compound	space group	method	near-Fermi-level density of states (DOS, window half-width ≈ 0.2 eV) [states/eV per atom]
YIr₂GaSi	P4/nmm, tetragonal	DFT (LDA)	0.575